First-principles data

* IrPSe (space group Pmn2₁, No. 31): PBEsol εs 20
* NbTiF₆ (space group I4/mmm, No. 139): r2SCAN+U and HSE06 (remark: has imaginary modes) εs 6
* InBa₂O₃Cl (space group P4/nmm, No. 129): PBEsol εs 25
* ordered Mg₀.₇₅Zn₀.₂₅Se (space group P-43m, No. 215): r2SCAN and r2SCAN+rVV10 εs 7